With r2SCAN+rVV10, we obtain for amorphous Si-B-Zn-La-O (cation ratio Si:B:Zn:La = 47:25:16:12) (remark: a learned potential made the glass) a harmonic heat capacity (100 K) of 0.250 J/(g K), a harmonic heat capacity (150 K) of 0.363 J/(g K), a harmonic heat capacity (200 K) of 0.456 J/(g K), a harmonic heat capacity (250 K) of 0.532 J/(g K), a harmonic heat capacity (300 K) of 0.596 J/(g K) and a harmonic heat capacity (400 K) of 0.693 J/(g K).
Calculations on non-crystalline Al17.5Si10.4B7.2Mg4.8O55.3N4.8 with r2SCAN+rVV10 (remark: a learned potential made the glass) yield a harmonic heat capacity (100 K) of 0.258 J/(g K), a harmonic heat capacity (150 K) of 0.427 J/(g K), a harmonic heat capacity (200 K) of 0.573 J/(g K), a harmonic heat capacity (250 K) of 0.695 J/(g K), a harmonic heat capacity (300 K) of 0.795 J/(g K) and a harmonic heat capacity (400 K) of 0.943 J/(g K).